When orthorhombic Hg₂BeTe₃ (space group Cmc2₁) is calculated with SCAN, the unit cell volume is 709.2 Å³ and the number of formula units Z is 4.